DFT results

Compound  Symmetry  Theory  Result
Y3Sc2Al3  Immm, #71  DFT (r2SCAN)  ω_p 3.01 eV; √⟨v_F²⟩ 3.56 ×10⁵ m/s; figure of merit ρ_0λ 20.3 ×10⁻¹⁶ Ω m²; minimum plasma energy ħω_p 2.27 eV; maximum plasma frequency 3.63 eV; electrical resistivity times electron mean free path (ρ·λ) for transport along the best axis 13.8 ×10⁻¹⁶ Ω m²
CoCuSb  P4/nmm  DFT (r2SCAN)  ω_p 4.89 eV; √⟨v_F²⟩ 6.46 ×10⁵ m/s; figure of merit ρ_0λ 15.3 ×10⁻¹⁶ Ω m²; minimum plasma energy ħω_p 4.09 eV; maximum plasma frequency 5.24 eV; electrical resistivity times electron mean free path (ρ·λ) for transport along the best axis 12.9 ×10⁻¹⁶ Ω m²
TiFeCo2  P4/mmm, #123  DFT (r2SCAN)  ω_p 4.17 eV; √⟨v_F²⟩ 4.92 ×10⁵ m/s; figure of merit ρ_0λ 14.4 ×10⁻¹⁶ Ω m²; minimum plasma energy ħω_p 3.88 eV; maximum plasma frequency 4.69 eV; electrical resistivity times electron mean free path (ρ·λ) for transport along the best axis 11.4 ×10⁻¹⁶ Ω m²
AgCd2GaSe4  Pm, #6  r2SCAN+rVV10  ω_p 0.48 eV; √⟨v_F²⟩ 2.00 ×10⁵ m/s; figure of merit ρ_0λ 535 ×10⁻¹⁶ Ω m²; minimum plasma energy ħω_p 0.39 eV; maximum plasma frequency 0.60 eV; electrical resistivity times electron mean free path (ρ·λ) for transport along the best axis 310 ×10⁻¹⁶ Ω m²
Ca3ZnIn3  C2/m, #12  DFT (r2SCAN)  ω_p 3.38 eV; √⟨v_F²⟩ 4.80 ×10⁵ m/s; figure of merit ρ_0λ 22.1 ×10⁻¹⁶ Ω m²; minimum plasma energy ħω_p 2.14 eV; maximum plasma frequency 4.87 eV; electrical resistivity times electron mean free path (ρ·λ) for transport along the best axis 11.4 ×10⁻¹⁶ Ω m²
Pd4Ag3Al  I4/mmm, #139  DFT (r2SCAN)  ω_p 5.40 eV; √⟨v_F²⟩ 8.29 ×10⁵ m/s; figure of merit ρ_0λ 15.1 ×10⁻¹⁶ Ω m²; minimum plasma energy ħω_p 5.16 eV; maximum plasma frequency 5.85 eV; electrical resistivity times electron mean free path (ρ·λ) for transport along the best axis 12.9 ×10⁻¹⁶ Ω m²
Rh4Pd2Sn2B  I4/mmm  DFT (r2SCAN)  ω_p 2.32 eV; √⟨v_F²⟩ 1.97 ×10⁵ m/s; figure of merit ρ_0λ 20.4 ×10⁻¹⁶ Ω m²; minimum plasma energy ħω_p 1.80 eV; maximum plasma frequency 2.54 eV; electrical resistivity times electron mean free path (ρ·λ) for transport along the best axis 18.6 ×10⁻¹⁶ Ω m²
D023 hafnium trialuminide  I4/mmm, #139  DFT (r2SCAN)  ω_p 4.66 eV; √⟨v_F²⟩ 7.30 ×10⁵ m/s; figure of merit ρ_0λ 17.8 ×10⁻¹⁶ Ω m²; minimum plasma energy ħω_p 3.67 eV; maximum plasma frequency 5.08 eV; electrical resistivity times electron mean free path (ρ·λ) for transport along the best axis 15.0 ×10⁻¹⁶ Ω m²
La2Fe2In  Immm, #71  DFT (r2SCAN)  ω_p 1.76 eV; √⟨v_F²⟩ 1.94 ×10⁵ m/s; figure of merit ρ_0λ 33.1 ×10⁻¹⁶ Ω m²; minimum plasma energy ħω_p 1.55 eV; maximum plasma frequency 1.88 eV; electrical resistivity times electron mean free path (ρ·λ) for transport along the best axis 29.4 ×10⁻¹⁶ Ω m²
LaCo2Ga  R-3m, #166  DFT (r2SCAN)  ω_p 3.37 eV; √⟨v_F²⟩ 4.48 ×10⁵ m/s; figure of merit ρ_0λ 21.0 ×10⁻¹⁶ Ω m²; minimum plasma energy ħω_p 2.74 eV; maximum plasma frequency 3.64 eV; electrical resistivity times electron mean free path (ρ·λ) for transport along the best axis 18.9 ×10⁻¹⁶ Ω m²
LaAu4InAl2  R-3m, #166  DFT (r2SCAN)  ω_p 5.07 eV; √⟨v_F²⟩ 8.18 ×10⁵ m/s; figure of merit ρ_0λ 16.4 ×10⁻¹⁶ Ω m²; minimum plasma energy ħω_p 2.89 eV; maximum plasma frequency 5.87 eV; electrical resistivity times electron mean free path (ρ·λ) for transport along the best axis 12.6 ×10⁻¹⁶ Ω m²
Y5Ni2Si  I4/mcm, #140  DFT (r2SCAN)  ω_p 2.02 eV; √⟨v_F²⟩ 2.04 ×10⁵ m/s; figure of merit ρ_0λ 26.9 ×10⁻¹⁶ Ω m²; minimum plasma energy ħω_p 1.95 eV; maximum plasma frequency 2.14 eV; electrical resistivity times electron mean free path (ρ·λ) for transport along the best axis 25.7 ×10⁻¹⁶ Ω m²
Eu2Fe2Ge2C  C2/m, #12  DFT (r2SCAN)  ω_p 1.67 eV; √⟨v_F²⟩ 1.62 ×10⁵ m/s; figure of merit ρ_0λ 31.6 ×10⁻¹⁶ Ω m²; minimum plasma energy ħω_p 1.22 eV; maximum plasma frequency 2.09 eV; electrical resistivity times electron mean free path (ρ·λ) for transport along the best axis 20.4 ×10⁻¹⁶ Ω m²
ScWRu2  P4/mmm  DFT (r2SCAN)  ω_p 4.07 eV; √⟨v_F²⟩ 3.59 ×10⁵ m/s; figure of merit ρ_0λ 12.2 ×10⁻¹⁶ Ω m²; minimum plasma energy ħω_p 2.57 eV; maximum plasma frequency 4.64 eV; electrical resistivity times electron mean free path (ρ·λ) for transport along the best axis 9.85 ×10⁻¹⁶ Ω m²
La2Zn3Al6  P-62m, #189  DFT (r2SCAN)  ω_p 3.36 eV; √⟨v_F²⟩ 5.53 ×10⁵ m/s; figure of merit ρ_0λ 25.2 ×10⁻¹⁶ Ω m²; minimum plasma energy ħω_p 2.87 eV; maximum plasma frequency 4.18 eV; electrical resistivity times electron mean free path (ρ·λ) for transport along the best axis 16.5 ×10⁻¹⁶ Ω m²
La6Ir3Pd  P21/m, #11  DFT (r2SCAN)  ω_p 1.96 eV; √⟨v_F²⟩ 2.66 ×10⁵ m/s; figure of merit ρ_0λ 36.5 ×10⁻¹⁶ Ω m²; minimum plasma energy ħω_p 1.89 eV; maximum plasma frequency 1.99 eV; electrical resistivity times electron mean free path (ρ·λ) for transport along the best axis 34.3 ×10⁻¹⁶ Ω m²
Ta5FeRu6  Immm, #71  DFT (r2SCAN)  ω_p 2.49 eV; √⟨v_F²⟩ 2.88 ×10⁵ m/s; figure of merit ρ_0λ 26.4 ×10⁻¹⁶ Ω m²; minimum plasma energy ħω_p 2.13 eV; maximum plasma frequency 3.00 eV; electrical resistivity times electron mean free path (ρ·λ) for transport along the best axis 20.0 ×10⁻¹⁶ Ω m²
In3SnSe6  P21/m, #11  r2SCAN+rVV10  ω_p 1.67 eV; √⟨v_F²⟩ 4.77 ×10⁵ m/s; figure of merit ρ_0λ 88.4 ×10⁻¹⁶ Ω m²; minimum plasma energy ħω_p 0.89 eV; maximum plasma frequency 2.56 eV; electrical resistivity times electron mean free path (ρ·λ) for transport along the best axis 38.4 ×10⁻¹⁶ Ω m²
HfNbMnCo  F-43m, #216  DFT (r2SCAN)  ω_p 3.72 eV; √⟨v_F²⟩ 4.19 ×10⁵ m/s; figure of merit ρ_0λ 15.4 ×10⁻¹⁶ Ω m²; transport spin polarization 37 %
ScMgInSn  Pmmm, #47  DFT (r2SCAN)  ω_p 5.56 eV; √⟨v_F²⟩ 7.50 ×10⁵ m/s; figure of merit ρ_0λ 12.6 ×10⁻¹⁶ Ω m²; minimum plasma energy ħω_p 5.42 eV; maximum plasma frequency 5.71 eV; electrical resistivity times electron mean free path (ρ·λ) for transport along the best axis 11.9 ×10⁻¹⁶ Ω m²
La7Zn3N2  Cmmm, #65  DFT (r2SCAN)  ω_p 2.99 eV; √⟨v_F²⟩ 3.72 ×10⁵ m/s; figure of merit ρ_0λ 21.4 ×10⁻¹⁶ Ω m²; minimum plasma energy ħω_p 2.50 eV; maximum plasma frequency 3.55 eV; electrical resistivity times electron mean free path (ρ·λ) for transport along the best axis 16.1 ×10⁻¹⁶ Ω m²
Ca2YSn9  P4/mmm, #123  DFT (r2SCAN)  ω_p 5.62 eV; √⟨v_F²⟩ 9.15 ×10⁵ m/s; figure of merit ρ_0λ 15.2 ×10⁻¹⁶ Ω m²; minimum plasma energy ħω_p 5.56 eV; maximum plasma frequency 5.74 eV; electrical resistivity times electron mean free path (ρ·λ) for transport along the best axis 14.7 ×10⁻¹⁶ Ω m²
CuZrTiSe4  Imma  DFT (r2SCAN)  ω_p 1.53 eV; √⟨v_F²⟩ 2.22 ×10⁵ m/s; figure of merit ρ_0λ 50.9 ×10⁻¹⁶ Ω m²; minimum plasma energy ħω_p 1.42 eV; maximum plasma frequency 1.65 eV; electrical resistivity times electron mean free path (ρ·λ) for transport along the best axis 43.8 ×10⁻¹⁶ Ω m²
WRh2Pd  Pmmn, #59  DFT (r2SCAN)  ω_p 3.75 eV; √⟨v_F²⟩ 3.35 ×10⁵ m/s; figure of merit ρ_0λ 13.1 ×10⁻¹⁶ Ω m²; minimum plasma energy ħω_p 3.08 eV; maximum plasma frequency 4.33 eV; electrical resistivity times electron mean free path (ρ·λ) for transport along the best axis 10.1 ×10⁻¹⁶ Ω m²
Ti8AlC4  I4/m  DFT (r2SCAN)  ω_p 2.65 eV; √⟨v_F²⟩ 2.46 ×10⁵ m/s; figure of merit ρ_0λ 18.8 ×10⁻¹⁶ Ω m²; minimum plasma energy ħω_p 1.96 eV; maximum plasma frequency 3.65 eV; electrical resistivity times electron mean free path (ρ·λ) for transport along the best axis 10.5 ×10⁻¹⁶ Ω m²
Ca2PdCu3Ga4  P-4m2, #115  DFT (r2SCAN)  ω_p 5.85 eV; √⟨v_F²⟩ 7.54 ×10⁵ m/s; figure of merit ρ_0λ 11.4 ×10⁻¹⁶ Ω m²; minimum plasma energy ħω_p 4.14 eV; maximum plasma frequency 6.53 eV; electrical resistivity times electron mean free path (ρ·λ) for transport along the best axis 8.95 ×10⁻¹⁶ Ω m²
SrNiRhGe2  I-4m2  DFT (r2SCAN)  ω_p 4.12 eV; √⟨v_F²⟩ 4.86 ×10⁵ m/s; figure of merit ρ_0λ 15.0 ×10⁻¹⁶ Ω m²; minimum plasma energy ħω_p 4.05 eV; maximum plasma frequency 4.15 eV; electrical resistivity times electron mean free path (ρ·λ) for transport along the best axis 13.6 ×10⁻¹⁶ Ω m²
TiTa2V2B6  Cmmm, #65  DFT (r2SCAN)  ω_p 3.84 eV; √⟨v_F²⟩ 4.81 ×10⁵ m/s; figure of merit ρ_0λ 17.0 ×10⁻¹⁶ Ω m²; minimum plasma energy ħω_p 3.63 eV; maximum plasma frequency 4.01 eV; electrical resistivity times electron mean free path (ρ·λ) for transport along the best axis 14.9 ×10⁻¹⁶ Ω m²
Au4SiBi  Cmcm, #63  DFT (r2SCAN)  ω_p 4.34 eV; √⟨v_F²⟩ 6.95 ×10⁵ m/s; figure of merit ρ_0λ 19.8 ×10⁻¹⁶ Ω m²; minimum plasma energy ħω_p 3.73 eV; maximum plasma frequency 5.19 eV; electrical resistivity times electron mean free path (ρ·λ) for transport along the best axis 15.0 ×10⁻¹⁶ Ω m²
Mg3Pd2Al  Fd-3m, #227  DFT (r2SCAN)  ω_p 4.98 eV; √⟨v_F²⟩ 7.26 ×10⁵ m/s; figure of merit ρ_0λ 15.5 ×10⁻¹⁶ Ω m²
Ca3Zn2Ga9  Immm, #71  DFT (r2SCAN)  ω_p 4.80 eV; √⟨v_F²⟩ 7.42 ×10⁵ m/s; figure of merit ρ_0λ 16.9 ×10⁻¹⁶ Ω m²; minimum plasma energy ħω_p 4.49 eV; maximum plasma frequency 5.07 eV; electrical resistivity times electron mean free path (ρ·λ) for transport along the best axis 14.8 ×10⁻¹⁶ Ω m²
La3Rh2Si4  C2/m, #12  DFT (r2SCAN)  ω_p 3.05 eV; √⟨v_F²⟩ 3.53 ×10⁵ m/s; figure of merit ρ_0λ 20.3 ×10⁻¹⁶ Ω m²; minimum plasma energy ħω_p 2.13 eV; maximum plasma frequency 4.16 eV; electrical resistivity times electron mean free path (ρ·λ) for transport along the best axis 12.0 ×10⁻¹⁶ Ω m²